DFT results

Calculations on CrTa₃(PO₄)₆ (space group #146) with r²SCAN+U (remark: without LO-TO splitting) yield a highest-frequency Γ mode without LO–TO splitting of 1302 1/cm.

With PET-MAD-S 1.6 (machine-learned potential), we obtain for AuTe₂S (space group #8) (remark: without LO-TO splitting) a highest-frequency Γ mode without LO–TO splitting of 250 1/cm.

With MACE-MPA-0 (machine-learned potential), we obtain for Ti₄NbCu₃ (space group #123) (remark: doubtful: it relaxed to a cell whose proportions differ from the given one's by over 8%; without LO-TO splitting) a highest-frequency Γ mode without LO–TO splitting of 218 1/cm.

With r²SCAN+rVV10, we obtain for C₄H₄BrCsN₂O₃ (space group #14) (remark: without LO-TO splitting) a highest-frequency Γ mode without LO–TO splitting of 3293 1/cm.

With r2SCAN, we obtain for Ti₃N (space group #65) (remark: without LO-TO splitting) a highest-frequency Γ mode without LO–TO splitting of 684 1/cm.

With PBEsol+U, we obtain for TaSbV₂O₁₀ (space group #38) (remark: without LO-TO splitting) a highest-frequency Γ mode without LO–TO splitting of 983 1/cm.

With PET-OMat-S (machine-learned potential), we obtain for Ni₈AgSn₃ (space group #187) (remark: without LO-TO splitting) a highest-frequency Γ mode without LO–TO splitting of 251 1/cm.

Calculations on hexagonal antiperovskite Ba3SbN (space group P63/mmc) with r²SCAN+rVV10 (remark: without LO-TO splitting) yield a highest-frequency Γ mode without LO–TO splitting of 453 1/cm.

Calculations on YMo4Cu3O12 (space group Im-3) with SevenNet-l3i5 (machine-learned potential) (remark: without LO-TO splitting) yield a highest-frequency Γ mode without LO–TO splitting of 542 1/cm.

With PBEsol, we obtain for Li₂Au₂SnPbO₄ (space group #5) (remark: without LO-TO splitting) a highest-frequency Γ mode without LO–TO splitting of 617 1/cm.

With PET-MAD-S 1.6 (machine-learned potential), we obtain for CsLiHgSe₂ (space group #119) (remark: without LO-TO splitting) a highest-frequency Γ mode without LO–TO splitting of 260 1/cm.

Calculations on Ag2GeS3 (space group Cc) (-0.5% biaxial strain in the (010) plane) with HSE06 (remark: without LO-TO splitting) yield a highest-frequency Γ mode without LO–TO splitting of 427 1/cm.